DFT results

r²SCAN+rVV10 gives rock salt gallium(II) telluride a cell volume V (8 atoms) of 197.7 Å³.
SevenNet-l3i5+D3(BJ) (machine-learned potential) gives In3GaO6 in R3 a cell volume V (hexagonal axes) of 365.5 Å³, a number of atoms in the cell of 30 and a volume per atom of 12.18 Å³.
DFT-PBEsol predicts that rock salt lead sulphide has a cell volume V of 205.1 Å³ and a number of atoms in the cell of 8.
r²SCAN+rVV10 gives monoclinic Sr<sub>4</sub>Bi<sub>2</sub>O in No. 11 a cell volume V (Z = 2) of 474.2 Å³.
DFT (r2SCAN) gives Ba3Ga4Ge2 in C2/m a cell volume V (Z = 2) of 506.3 Å³.
DFT (r2SCAN) predicts that hcp Zn in P63/mmc has a cell volume V of 28.83 Å³, a number of atoms in the cell of 2 and a volume per atom of 14.42 Å³.
r²SCAN0 gives orthorhombic Sr<sub>2</sub>CdBi<sub>2</sub> in No. 36 a cell volume V (20 atoms) of 709.0 Å³ and a volume per atom of 35.45 Å³.
DFT-PBEsol gives trigonal InAlNSb in No. 156 a cell volume V of 85.20 Å³ and a number of atoms in the cell of 4.
DFT (r2SCAN) gives cubic Mg<sub>6</sub>Cu<sub>16</sub>Si<sub>7</sub> in No. 225 a cell volume V of 1554 Å³ and a number of atoms in the cell of 116.
DFT-PBEsol gives tetragonal ZnAl<sub>2</sub>SnN<sub>4</sub> in No. 82 a cell volume V of 188.9 Å³ and a number of formula units Z of 2.
PET-OMAD-S (machine-learned potential) gives rhombohedral Mg<sub>8</sub>Te<sub>3</sub>SSe<sub>4</sub> in No. 166 a cell volume V (hexagonal axes) of 1053 Å³ and a number of atoms in the cell of 48.
DFT (r2SCAN) predicts that orthorhombic Si<sub>3</sub>GeO<sub>8</sub> in No. 47 has a cell volume V of 98.17 Å³ and a number of atoms in the cell of 12.
BLYP gives SnSiGe2 in I-42d a cell volume V of 440.9 Å³ and a number of formula units Z of 4.
optB88-vdW predicts that rhombohedral GeSb<sub>2</sub>Te<sub>4</sub> (GST124) in No. 160 has a cell volume V (hexagonal axes) of 674.0 Å³ and a number of formula units Z of 3.
PET-OMat-S (machine-learned potential) gives PtSn4 in Ccce a cell volume V of 496.9 Å³, a number of formula units Z of 4 and a volume per atom of 24.84 Å³.
r²SCAN+rVV10 predicts that hexagonal GeS (germanium monosulfide) in No. 186 has a cell volume V (Z = 2) of 93.84 Å³.
DFT (r2SCAN) predicts that rhombohedral SrSi<sub>8</sub> in No. 166 has a cell volume V (hexagonal axes) of 584.5 Å³, a number of formula units Z of 3 and a volume per atom of 21.65 Å³.
DFT (r2SCAN) predicts that orthorhombic IrCuAl<sub>2</sub> in No. 67 has a cell volume V (Z = 4) of 212.6 Å³ and a volume per atom of 13.29 Å³.
PET-OMat-S (machine-learned potential) gives monoclinic FePd<sub>3</sub>B<sub>4</sub> in No. 6 a cell volume V of 79.91 Å³, a number of formula units Z of 1 and a volume per atom of 9.989 Å³.
DFT (r2SCAN) gives hexagonal Na<sub>3</sub>IrAu<sub>2</sub>Sn<sub>3</sub> in No. 189 a cell volume V of 193.0 Å³, a number of atoms in the cell of 9 and a volume per atom of 21.45 Å³.
DFT (r2SCAN) gives cubic Y<sub>3</sub>SiC in No. 221 a cell volume V (5 atoms) of 110.4 Å³ and a volume per atom of 22.08 Å³.
MS0 gives cubic ZrWTi<sub>2</sub> in No. 225 a cell volume V of 279.2 Å³, a number of atoms in the cell of 16 and a volume per atom of 17.45 Å³.
WC predicts that Al3P2As in P3m1 has a cell volume V of 127.6 Å³ and a number of formula units Z of 1.
r²SCAN+D3(BJ) gives trigonal As<sub>2</sub>AlB<sub>3</sub>N<sub>6</sub> in No. 156 a cell volume V (12 atoms) of 128.2 Å³ and a volume per atom of 10.69 Å³.